{"compound": "monoclinic H₃O₂", "space_group": "C2/c, #15", "method": "r2SCAN+rVV10", "H 1s orbital occupancy per atom": 0.3, "band center ε_1s − E_VBM of occupied H states [eV]": -7.26, "O 2p orbital occupancy per atom": 4.7, "band center ε_2p − E_VBM of occupied O states [eV]": -4.10}
{"compound": "monoclinic In₃PSb₂", "space_group": "Cm, #8", "method": "MACE-MPA-0 (machine-learned potential)", "elastic-constant Debye temperature TD [K]": 192.7}
{"compound": "monoclinic TaNi₃", "space_group": "P2₁/m, #11", "method": "r2SCAN", "N(EF) [per eV per atom]": 0.43}
{"compound": "AlGaN (25% Al)", "space_group": "P6₃mc, #186", "system": "random solid solution", "method": "HSE06", "calculated band-gap energy (incl. SOC) [eV]": 3.74, "calculated band-gap bowing [eV]": 0.29, "lab value": "Al0.25Ga0.75N (alloy): optical gap = 4.2 eV (film, nanostructure, 10 K, approximate absorption edge, waveguide layer in GaN quantum dot heterostructure, photoluminescence excitation)"}
{"compound": "trigonal Cd₂Pd(BF₄)₂F₆", "space_group": "P-3, #147", "method": "HSE06", "calculated Eg^dir [eV]": 4.38, "calculated band-gap energy (incl. SOC) [eV]": 4.34}
{"compound": "Na2BiS3", "space_group": "P-1", "method": "r2SCAN", "convex hull distance ΔE_hull [meV atom⁻¹]": 63, "E_coh [eV per atom]": 3.07, "crystallographic density Dx [g cm⁻³]": 4.01, "formation enthalpy with spin-orbit coupling [eV per atom]": -0.813}
{"compound": "MgHfNb2N4", "space_group": "P2/m", "method": "r2SCAN", "C44 [GPa]": 182, "C55 [GPa]": 186, "C66 [GPa]": 146, "C15 [GPa]": -64.8, "C25 [GPa]": 53.6, "C35 [GPa]": 3.3}
{"compound": "KInS2", "space_group": "R-3m", "method": "r2SCAN", "effective mass of electrons [mₑ]": 0.29}
{"compound": "monoclinic CaScF₅", "space_group": "C2/c, #15", "method": "r2SCAN", "mean Bader charge on calcium atoms [e]": 1.72, "mean Bader charge on scandium atoms [e]": 2.26, "mean Bader charge on fluorine atoms [e]": -0.79}
{"compound": "Y5CS5", "space_group": "C2/m", "method": "r2SCAN", "C44 [GPa]": 38.4, "C55 [GPa]": 64.9, "C66 [GPa]": 47.3, "C15 [GPa]": -17.8, "C25 [GPa]": 3.4, "C35 [GPa]": 12.3}
{"compound": "monoclinic ordered ZrTe₀.₅Se₁.₅", "space_group": "Cc, #9", "method": "r2SCAN+rVV10", "convex hull distance ΔE_hull [meV atom⁻¹]": 17, "E_coh [eV per atom]": 5.19, "crystallographic density Dx [g cm⁻³]": 5.40, "formation enthalpy with spin-orbit coupling [eV per atom]": -1.423}
{"compound": "orthorhombic Mg₃PN", "space_group": "Pnma, #62", "method": "r2SCAN", "C44 [GPa]": 88.3, "C55 [GPa]": 63.9, "C66 [GPa]": 87.1}
{"compound": "tetragonal Mg₂CdZnSe₄", "space_group": "I-42m, #121", "method": "HSE06", "ε∞": 5.08, "index of refraction": 2.25, "n_max − n_min": 0.029, "normal-incidence reflectance below the band gap": 0.148, "electronic contribution to the polarizability [Å³ per formula unit]": 28.2}
{"compound": "CrMoO3", "space_group": "R3c", "method": "r2SCAN+U", "largest local moment [μB]": 2.36, "magnetization [T]": 0.00, "ferromagnetic stabilization energy relative to the lowest competing magnetic order [meV per magnetic atom]": -87}
{"compound": "monoclinic BaHgBe₂F₈", "space_group": "C2/m, #12", "method": "r2SCAN", "electron effective mass me* at 2° from c [mₑ]": 1.8, "effective electron mass m*e (⊥ to that direction) [mₑ]": 1.0}
{"compound": "orthorhombic PbAg₂GeO₄", "space_group": "I222, #23", "system": "at 4 GPa", "method": "r2SCAN", "first-shell Ag bond distance (max.) [Å]": 2.318, "change in cell volume [%]": -3.912}
{"compound": "orthorhombic ordered Hf₁.₅Ti₁.₅Al", "space_group": "Pmmm, #47", "method": "r2SCAN", "closest Hf–Ti contact distance [Å]": 2.93, "closest Ti–Al contact distance [Å]": 2.93, "shortest Ti–Ti distance [Å]": 2.93, "shortest Hf–Hf distance [Å]": 2.98}
{"compound": "tetragonal Mg₄S₂SeTe", "space_group": "I-42m, #121", "method": "PET-MAD-S 1.6 (machine-learned potential)", "ΔEf [eV per atom]": -1.44}
{"compound": "wurtzite CdS", "space_group": "P63mc", "method": "r2SCAN", "crystallographic density Dx [g cm⁻³]": 4.72, "signed distance to the hull of all other phases (positive above) [meV atom⁻¹]": -416, "E_coh [eV per atom]": 2.82, "lab value": "density = 4.82 g/cm³ (300 K), cohesive energy = 538 kJ/mol (heats of formation)"}
{"compound": "cubic NbMn₂", "space_group": "Fd-3m, #227", "method": "r2SCAN", "d(log moment)/d(log volume)": 1.67, "incompressibility K [GPa]": 103}
{"compound": "hexagonal SrCaNi₄Ge₂", "space_group": "P-6m2, #187", "method": "r2SCAN", "unscreened Drude plasma frequency ħω_p [eV]": 5.33, "unscreened plasma energy (minimum over polarisation directions) [eV]": 1.74, "lowest plasmon excitation energy [eV]": 6.76, "negative of the ratio of the real to the imaginary part of the permittivity at 633 nm": 0.18, "total solar absorptance of an opaque surface [%]": 43, "daylight transmittance of a 10 nm film [%]": 40}
{"compound": "orthorhombic Zn₃SbTe₂", "space_group": "Imm2, #44", "system": "(010) surface", "method": "r2SCAN+rVV10", "surface formation energy [J/m^2]": 0.42}
{"compound": "Sr2Ta2O7", "space_group": "C2/m", "method": "r2SCAN", "maximum phonon frequency [cm-1]": 922, "frequency of the uppermost LO branch as q → 0 [cm-1]": 918, "first moment of the normalized phonon density of states [cm-1]": 334, "equivalent Debye temperature for the first phonon frequency moment [K]": 642, "width of the widest forbidden frequency range between phonon bands [cm-1]": 169, "ZPE [meV atom⁻¹]": 62.2}
{"compound": "triclinic ZrWO₄", "space_group": "P-1, #2", "system": "(1-11) surface", "method": "r2SCAN", "valence band maximum below the vacuum level [eV]": 4.59}